Task: estimate the r²SCAN result for AgAlSiTe$_{4}$ in I$\bar{4}$, No. 82 (remark: signs depend on the cell's orientation).
Answer: second-order non-linear optical coefficient d14 74.6 pm/V and second-order non-linear optical coefficient d31 -28.8 pm/V

Q: What does r²SCAN give for Mg$_{4}$B$_{6}$O$_{13}$ in I$\bar{4}$3m, No. 217 (remark: signs depend on the cell's orientation)?
A: The second-order non-linear optical coefficient d14 is 1.03 pm/V.

Task: estimate the r²SCAN result for Hf3GeO8 in I-42m (remark: signs depend on the cell's orientation).
Answer: second-order non-linear optical coefficient d14 2.54 pm/V

Q: What does r²SCAN give for AgGaGeS4 in I-4 (remark: signs depend on the cell's orientation)?
A: The second-order non-linear optical coefficient d14 is -19.5 pm/V and the second-order non-linear optical coefficient d31 is 8.30 pm/V.

Task: estimate the r²SCAN result for NaH$_{2}$PO$_{4}$·H$_{2}$O in Pna2$_{1}$, No. 33 (remark: signs depend on the cell's orientation).
Answer: second-order non-linear optical coefficient d33 0.40 pm/V, second-order non-linear optical coefficient d31 -0.20 pm/V and second-order non-linear optical coefficient d32 -0.09 pm/V

Task: estimate the r²SCAN result for zincblende beryllium telluride (remark: signs depend on the cell's orientation).
Answer: second-order non-linear optical coefficient d14 8.01 pm/V

Task: estimate the r²SCAN result for Ca4P6N12S in I-43m (remark: signs depend on the cell's orientation).
Answer: second-order non-linear optical coefficient d14 1.43 pm/V

Task: estimate the r²SCAN result for Zn$_{3}$WN$_{4}$ in I$\bar{4}$2m, No. 121 (remark: signs depend on the cell's orientation).
Answer: second-order non-linear optical coefficient d14 -22.3 pm/V

Task: estimate the r²SCAN result for barium metagermanate (BaGeO$_{3}$) in P2$_{1}$2$_{1}$2$_{1}$, No. 19 (remark: signs depend on the cell's orientation).
Answer: second-order non-linear optical coefficient d14 -0.35 pm/V

Task: estimate the r²SCAN result for Li$_{6}$O(PO$_{4}$)Cl in F$\bar{4}$3m, No. 216 (remark: signs depend on the cell's orientation).
Answer: second-order non-linear optical coefficient d14 -0.32 pm/V